Calculated properties

HfNiZn2 (space group #216) by MACE-MPA-0 (machine-learned potential) => cell volume (16 atoms) 238.1 Å³
AgAuAl2Se4 (space group #82) by PET-OMAD-S (machine-learned potential) => cell volume 383.5 Å³, number of atoms in the cell 16
RbAgNbBr6 (space group #163) by r2SCAN+rVV10 => cell volume (Z = 2) 615.1 Å³
C2F6Se (space group #11) by PET-OMat-S+D3(BJ) (machine-learned potential) => cell volume (18 atoms) 280.1 Å³
TiTa5 (space group P2/m) by SevenNet-l3i5 (machine-learned potential) => cell volume 108.6 Å³, number of formula units Z 1, volume per atom 18.11 Å³
RuRh4Al5 (space group P4/m) by DFT-PBEsol => cell volume 131.0 Å³, number of atoms in the cell 10
CaAu2Ge2 (space group #69) by DFT-PBEsol => cell volume 404.5 Å³, number of atoms in the cell 20
Sc2GaAl (space group #225) by DFT (LDA) => cell volume (16 atoms) 285.1 Å³
Ta3VN4O4 (space group #8) by PET-OMat-S (machine-learned potential) => cell volume (Z = 2) 317.7 Å³
Sr2ZnBi2 (space group #36) by r2SCAN0 => cell volume 676.8 Å³, number of formula units Z 4
CuMg30MnO32 (space group #123) by r2SCAN+U => cell volume (Z = 1) 599.0 Å³
SiGe7 (space group #215) by DFT (LDA) => cell volume 172.1 Å³, number of atoms in the cell 8
Na2CaUS4 (space group #119) by DFT-r2SCAN => cell volume 367.7 Å³, number of atoms in the cell 16
half-Heusler TiCoSb (space group F-43m) by BEEF-vdW => cell volume (12 atoms) 206.2 Å³
LiSrN3 (space group C2/m) by DFT-PBE => cell volume (20 atoms) 268.4 Å³, volume per atom 13.42 Å³
Ba2HfZrAs4 (space group P4mm) by DFT-PBEsol => cell volume 238.7 Å³, number of atoms in the cell 8, volume per atom 29.84 Å³
YCo2Si2 (space group #139) by PET-OMAD-S (machine-learned potential) => cell volume (10 atoms) 141.9 Å³
SrAg3 (space group #194) by r2SCAN+SOC => cell volume (8 atoms) 196.0 Å³
LiEuYF6 (space group #149) by DFT-r2SCAN => cell volume (Z = 1) 137.8 Å³, volume per atom 15.31 Å³
Nb3RuMo4 (space group #123) by DFT-HSE06 => cell volume (8 atoms) 127.9 Å³
LiZnCl3 (space group #12) by HSE06+D3 => cell volume (Z = 4) 462.7 Å³, volume per atom 23.13 Å³
Tl4InBr5 (space group #87) by DFT-HSE06 => cell volume (20 atoms) 768.2 Å³
CaScAu4 (space group #123) by SevenNet-l3i5 (machine-learned potential) => cell volume (6 atoms) 121.3 Å³
V2Cu (space group Fmmm) by WC => cell volume (Z = 4) 149.7 Å³
FeCo4Ni7 (space group P4/mmm) by DFT-r2SCAN => cell volume 128.4 Å³, number of atoms in the cell 12
Ti8C3N4 (space group #166) by DFT-r2SCAN => cell volume (hexagonal axes, Z = 3) 466.6 Å³
Ba2CuFe2F14 (space group #15) by r2SCAN+U => cell volume (Z = 4) 1086 Å³
Be4Se3S (space group #215) by DFT-PBE => cell volume (8 atoms) 132.8 Å³
LiZrPdAl (space group #129) by DFT-r2SCAN => cell volume 130.0 Å³, number of atoms in the cell 8
Na2SrGeS4 (space group #161) by DFT-r2SCAN => cell volume (hexagonal axes, Z = 18) 3383 Å³
SrAlZn2Si2 (space group #164) by optB86b-vdW => cell volume (6 atoms) 114.7 Å³, volume per atom 19.11 Å³
CuPt2NiAl4 (space group #47) by MS-B86bl => cell volume (8 atoms) 107.4 Å³, volume per atom 13.42 Å³